Crystal  Symmetry  Theory  Incompressibility [GPa]
Mg4Pt2In3  C2/m  r2SCAN meta-GGA  71